With LDA, we obtain for Hf2MnRh (P4/mmm) an E_f of -0.63 eV per atom. With mBEEF, we obtain for orthorhombic B4HfY (Pmmm, #47) an E_f of -0.77 eV per atom. With r2SCAN, we obtain for tetragonal AuCo2Ta (P4/mmm, #123) an E_f of 0.00 eV per atom. With r2SCAN+rVV10, we obtain for hexagonal DyInO3 an E_f of -2.93 eV per atom. With r2SCAN+SOC, we obtain for rhombohedral LaMg2Sn2Zn2 (R-3m, #166) (remark: doubtful: it includes the strain energy of another functional's geometry) an E_f of -0.34 eV per atom. With PET-OMAD-S (machine-learned potential), we obtain for Na2CdPb (F-43m) an E_f of -0.15 eV per atom. Calculations on LiAg2CuCl4 (Pmn21) with r2SCAN yield an E_f of -0.95 eV per atom. Calculations on orthorhombic CMn2PY (Cmcm, #63) with r2SCAN yield an E_f of -0.73 eV per atom. Calculations on orthorhombic Al2HfO5 (Cmcm, #63) with r2SCAN yield an E_f of -3.40 eV per atom. With LAK, we obtain for tetragonal Ag2MgSe4Zr (I-42m, #121) (remark: doubtful: it includes the strain energy of another functional's geometry) an E_f of -0.93 eV per atom. With r2SCAN, we obtain for tetragonal Gd2O5Pd2 (P42/m, #84) an E_f of -2.36 eV per atom. With r2SCAN, we obtain for tetragonal SnTi2 (I4/mmm, #139) an E_f of -0.34 eV per atom.